With r2SCAN shifted to the HSE06 gap, we obtain for Pd$_2$Lu$_2$O$_7$ (space group Fd-3m, no. 227) a refractive index at long wavelengths of 2.64, an electronic permittivity of 6.95, a refractive index at 589 nm of 2.85, a Abbe number of 9.1, an onset of direct absorption at 1 per μm of 3.16 eV and a theoretical onset above band gap of 0.35 eV.
Calculations on ordered W$_{0.5}$Mo$_{0.5}$Se$_{1.5}$S$_{0.5}$ (space group P-6m2, no. 187) with r²SCAN (remark: signs depend on the cell's orientation) yield a second-harmonic coefficient (d22) of -18.7 pm/V.
Calculations on cubic BSb with HSEsol yield a formation energy of 0.29 eV per atom.
With HSE, we obtain for MgLaKS$_3$ (space group Pnma, no. 62) a theoretical least direct gap of 3.70 eV and a theoretical band gap with spin-orbit coupling of 3.61 eV.
Calculations on AlCd$_3$Pt$_4$ (space group I4/mmm, no. 139) with r2SCAN+rVV10 yield a volume of 16.1 Å³ per atom.
With r²SCAN, we obtain for half-Heusler PtScSb (remark: another defect is cheaper) an energy of the cheapest swap of two unlike atoms of 4.89 eV.
Calculations on URb$_2$Si$_4$O$_{12}$ (space group P-1, no. 2) with r²SCAN yield a vibrational free energy (50 K) of 83 meV/atom, a vibrational free energy (100 K) of 80 meV/atom, a vibrational free energy (200 K) of 68 meV/atom, a vibrational free energy (298 K) of 50 meV/atom, a vibrational free energy (600 K) of -39 meV/atom and a vibrational free energy (1000 K) of -209 meV/atom.
Calculations on Nb2Se3 (space group C2/m) with r²SCAN yield a plasma frequency of 1.67 eV, a rms Fermi velocity of 2.47 ×10⁵ m/s, a resistivity times mean free path of 48.1 ×10⁻¹⁶ Ω m², a lowest plasma frequency of 1.19 eV, a highest plasma frequency of 1.93 eV and a resistivity times mean free path along best axis of 36.3 ×10⁻¹⁶ Ω m².
With r²SCAN, we obtain for Rh$_2$ZrMg (space group Fm-3m, no. 225) a volume of 16.1 Å³ per atom.
Calculations on a disordered solid solution of AgInTeS (space group I-42d, no. 122) with r2SCAN+rVV10 yield a mean nearest neighbour distances (Ag–Te) of 2.79 Å, a mean nearest neighbour distances (Ag–S) of 2.55 Å, a mean nearest neighbour distances (In–Te) of 2.78 Å and a mean nearest neighbour distances (In–S) of 2.50 Å.
Calculations on PtMnNi$_2$O$_8$ (space group P2/m, no. 10) with r2SCAN+U (remark: may be too low, without LO-TO splitting) yield a highest phonon frequency of 707 cm-1.
With r²SCAN, we obtain for amorphous Fe73B27 (remark: a learned potential made the glass) a harmonic heat capacity (100 K) of 0.226 J/(g K), a harmonic heat capacity (150 K) of 0.333 J/(g K), a harmonic heat capacity (200 K) of 0.402 J/(g K), a harmonic heat capacity (250 K) of 0.446 J/(g K), a harmonic heat capacity (300 K) of 0.476 J/(g K) and a harmonic heat capacity (400 K) of 0.512 J/(g K).